TlCuTcBr6 in P312 by r2SCAN+rVV10 -> cell volume 272.5 Å³, number of atoms in the cell 9
Al3PAsSb in Cm by PET-OMat-S+D3(BJ) (machine-learned potential) -> unit cell volume (Z = 4) 570.2 Å³